{"compound": "Ga2 Pd1 Pt2 Sr1", "space_group": "No. 164", "method": "r2SCAN meta-GGA", "volume-specific absorption cross-section σ_abs/V of a small sphere in H₂O (400–700 nm) [μm²/μm³]": 22, "volume-specific absorption cross-section σ_abs/V of a small sphere in H₂O (700–1350 nm) [μm²/μm³]": 5.0}
{"compound": "Fe1 Pd2", "space_group": "No. 139", "method": "r2SCAN meta-GGA", "volume-specific absorption cross-section σ_abs/V of a small sphere in H₂O (400–700 nm) [μm²/μm³]": 14, "volume-specific absorption cross-section σ_abs/V of a small sphere in H₂O (700–1350 nm) [μm²/μm³]": 5.5}
{"compound": "In3 Mg4 Sn1", "space_group": "No. 51", "method": "r2SCAN meta-GGA", "volume-specific absorption cross-section σ_abs/V of a small sphere in H₂O (400–700 nm) [μm²/μm³]": 6.5, "volume-specific absorption cross-section σ_abs/V of a small sphere in H₂O (700–1350 nm) [μm²/μm³]": 1.5}
{"compound": "Cu1 Hf1 Pd1 Rh1", "space_group": "No. 47", "method": "r2SCAN meta-GGA", "volume-specific absorption cross-section σ_abs/V of a small sphere in H₂O (400–700 nm) [μm²/μm³]": 6.8, "volume-specific absorption cross-section σ_abs/V of a small sphere in H₂O (700–1350 nm) [μm²/μm³]": 1.8}
{"compound": "Au1 Hf1 Nb1", "space_group": "No. 129", "method": "r2SCAN meta-GGA", "volume-specific absorption cross-section σ_abs/V of a small sphere in H₂O (400–700 nm) [μm²/μm³]": 11, "volume-specific absorption cross-section σ_abs/V of a small sphere in H₂O (700–1350 nm) [μm²/μm³]": 5.9}
{"compound": "Ho5Ge3C", "space_group": "P63/mcm", "method": "r2SCAN meta-GGA", "volume-specific absorption cross-section σ_abs/V of a small sphere in H₂O (400–700 nm) [μm²/μm³]": 15, "volume-specific absorption cross-section σ_abs/V of a small sphere in H₂O (700–1350 nm) [μm²/μm³]": 6.3}
{"compound": "Co1 Fe4 Pt3", "space_group": "No. 139", "method": "r2SCAN meta-GGA", "volume-specific absorption cross-section σ_abs/V of a small sphere in H₂O (400–700 nm) [μm²/μm³]": 12, "volume-specific absorption cross-section σ_abs/V of a small sphere in H₂O (700–1350 nm) [μm²/μm³]": 5.4}
{"compound": "Sc3CuAl3Sn2", "space_group": "P-62m", "method": "r2SCAN meta-GGA", "volume-specific absorption cross-section σ_abs/V of a small sphere in H₂O (400–700 nm) [μm²/μm³]": 13, "volume-specific absorption cross-section σ_abs/V of a small sphere in H₂O (700–1350 nm) [μm²/μm³]": 4.3}